DFT results

- Sr2AlSbO6 in R-3, element: Sb: r²SCAN, harmonic first phonon band gap edge ratio from r2SCAN (upper/lower, 1 when there is no gap) 1.02, r2SCAN-calculated energy of zero-point motion 64.7 meV/atom, r2SCAN vibrational entropy at 298 K 200 J/(mol K), Sb phonon band center from r2SCAN 262 cm⁻¹, ⟨F⟩_Sb (r²SCAN) 651 N/m
- Li₄ZnCd₃As₄ in P4̄3m: PET-OMAD-S (machine-learned potential) mean coefficient of linear thermal expansion at T = 300 K 15.68 ×10⁻⁶ K⁻¹, heat-capacity-weighted average of the mode Grüneisen parameters at 300 K 1.226, Cp at 300 K 283.2 J/(mol K), entropy at 298.15 K 405.0 J/(mol K)
- thortveitite (scandium disilicate) (Sc2Si2O7) in C2/m: PET-OMAD-S (machine-learned potential) mean coefficient of linear thermal expansion at T = 300 K 1.745 ×10⁻⁶ K⁻¹, heat-capacity-weighted average of the mode Grüneisen parameters at 300 K 0.345, Cp at 300 K 186.2 J/(mol K), entropy at 298.15 K 167.3 J/(mol K) [observed: linear thermal expansion coefficient = 5.37 10⁻⁶/K (ceramic, 298 to 1723 K)]
- B20 CoSi in P213, at 3 GPa: DFT-PBEsol softest optical mode frequency at q = 0 (negative if unstable) 210.2 cm⁻¹, mean coefficient of linear thermal expansion at T = 300 K 7.713 ×10⁻⁶ K⁻¹, heat-capacity-weighted average of the mode Grüneisen parameters at 300 K 1.783, Cp at 300 K 42.32 J/(mol K), entropy at 298.15 K 39.24 J/(mol K) [observed: CoSi (P213) at ambient pressure: linear thermal expansion coefficient = 10.6 10⁻⁶/K (300 to 1073 K), heat capacity = 10.6 cal/(mol K) (293 K), standard entropy = 10.3 cal/(mol K) (single crystal, 298 K)]
- CdZnTe₂ in R3m: DFT-PBEsol softest optical mode frequency at q = 0 (negative if unstable) 33.41 cm⁻¹, mean coefficient of linear thermal expansion at T = 300 K 7.360 ×10⁻⁶ K⁻¹, heat-capacity-weighted average of the mode Grüneisen parameters at 300 K 0.763, Cp at 300 K 97.36 J/(mol K), entropy at 298.15 K 176.72 J/(mol K)
- MgZnO2 in R-3m: DFT-PBEsol softest optical mode frequency at q = 0 (negative if unstable) 164.5 cm⁻¹, mean coefficient of linear thermal expansion at T = 300 K 11.78 ×10⁻⁶ K⁻¹, linear thermal expansion coefficient perpendicular to the c axis at 300 K 11.68 ×10⁻⁶ K⁻¹, linear expansion coefficient α∥c at 300 K 11.96 ×10⁻⁶ K⁻¹, heat-capacity-weighted average of the mode Grüneisen parameters at 300 K 1.754, Cp at 300 K 81.76 J/(mol K)
- Li₇U₂N₆ in Cmmm: PET-OMat, harmonic (on a structure that the potential relaxed and DFT didn't) upper-to-lower edge frequency ratio of the lowest phonon band gap (machine-learning potential, 1 if no gap) 1, EZP (ML potential) 61.7 meV/atom, vibrational entropy at 298 K from a machine-learning potential 286 J/(mol K), harmonic phonon heat capacity at 298 K calculated with a machine-learned potential 298 J/(mol K)
- LaSeBrO₄ in C2/m: a learned potential, harmonic, on a structure that the potential relaxed and DFT didn't upper-to-lower edge frequency ratio of the lowest phonon band gap (machine-learning potential, 1 if no gap) 1.1, EZP (ML potential) 62.7 meV/atom, vibrational entropy at 298 K from a machine-learning potential 189.7 J/(mol K)
- BaAlGe in P6₃/mmc: PBEsol, harmonic ratio of upper to lower edge frequency of the lowest phonon band gap (PBEsol, 1 if no gap) 1.58, PBEsol zero-point energy 27.3 meV/atom, PBEsol vibrational entropy S_vib at 298 K 118.8 J/(mol K)
- LiRh₂Ge in Fm3̄m: PBEsol, harmonic, at constant volume harmonic Cv(298 K) from PBEsol 86.8 J/(mol K)
- Hf4Ni4SnGe3 in P-43m: PET-OMAD-S (machine-learned potential) mean coefficient of linear thermal expansion at T = 300 K 8.032 ×10⁻⁶ K⁻¹, heat-capacity-weighted average of the mode Grüneisen parameters at 300 K 1.456, Cp at 300 K 284.2 J/(mol K), entropy at 298.15 K 385.4 J/(mol K)
- HfZr in P-6m2: PBEsol, harmonic, at constant volume harmonic Cv(298 K) from PBEsol 48.4 J/(mol K)
- NbOsSb in F-43m, element: Sb: PBEsol, harmonic, at constant volume harmonic Cv(298 K) from PBEsol 70.5 J/(mol K)
- Ga3AlSb4 in R3m: PET-OMAD-S (machine-learned potential) softest optical mode frequency at q = 0 (negative if unstable) 36.11 cm⁻¹, mean coefficient of linear thermal expansion at T = 300 K 6.866 ×10⁻⁶ K⁻¹, linear thermal expansion coefficient perpendicular to the c axis at 300 K 7.309 ×10⁻⁶ K⁻¹, linear expansion coefficient α∥c at 300 K 5.980 ×10⁻⁶ K⁻¹, heat-capacity-weighted average of the mode Grüneisen parameters at 300 K 0.728, Cp at 300 K 189.44 J/(mol K)
- ErGa₂ in Imma: a learned potential, quasi-harmonic to first order, at constant pressure, on a structure that the potential relaxed and DFT didn't heat capacity at constant pressure at 300 K by a learned potential 73.8 J/(mol K)
- skutterudite LaOs₄P₁₂: PBEsol, quasi-harmonic to first order, at constant pressure, with the electrons' part, if any isobaric heat capacity Cp at 300 K (PBEsol) 367 J/(mol K)